DFT results

Q: What does r2SCAN+rVV10 give for CuTlI2Br6 in P-1?
A: The average Bader volume of Tl is 25.5 Å3, the average Bader volume of Cu is 13.0 Å3, the average Bader volume of I is 37.1 Å3 and the average Bader volume of Br is 33.4 Å3.

Task: estimate the r2SCAN+rVV10 result for LaTl2KBr6 in P2_1/c.
Answer: average Bader volume of K 21.4 Å3, average Bader volume of Tl 32.8 Å3, average Bader volume of La 21.5 Å3 and average Bader volume of Br 41.7 Å3

Task: estimate the r2SCAN with HSE06 band edges result for Al on Sn's site in Mg2SnGeP4 in I-4 (remark: further charges may be stable).
Answer: unpaired electron number in the q = 0 state 1 and unpaired electron number in the q = -1 state 0.00

Task: estimate the DFT (r2SCAN) result for CrCo2Rh9 in P4/mmm.
Answer: Cr-site V_zz -0.17 ×10²¹ V/m², chromium electric field gradient (EFG) asymmetry parameter 0.00, magnitude of the Cr quadrupole coupling constant 0.624 MHz, max. NQR freq. (Cr) 0.312 MHz, Co-site V_zz 3.57 ×10²¹ V/m² and cobalt electric field gradient (EFG) asymmetry parameter 0.00

Task: estimate the Boltzmann equation in r2SCAN result for InSc2O in P6_3/mmc (temperature: 300).
Answer: ⟨Γ/ω⟩ (phonon BTE, r2SCAN, 300 K) 0.73 % and fraction of the phonon thermal conductivity carried by interband tunneling at 300 K (r2SCAN BTE) 0.60 %

Task: estimate the DFT (PBEsol) result for TiW2TaSi4 in Pmm2.
Answer: volume 14.7 Å3/atom

Q: What does DFT (r2SCAN) give for the (010) surface of KNO2 in P21/c (9.5 Å film)?
A: The surface energy γ is 0.24 J/m².

Q: What does DFT (r2SCAN) give for CdPd2Sm2 in P4/mbm?
A: The superconducting gap parameter Δ without local 4f moments is 0.23 meV, the spread in the superconducting gap Δ (no 4f moments) is 78 %, the London penetration depth in the absence of 4f moments is 66 nm, the ξ (no 4f moments) is 240 nm, the electronic heat capacity coefficient renormalised by electron-phonon coupling is 13 mJ/(K² mol of formula units) and the spin-summed Fermi-level DOS is 0.70 per eV per atom.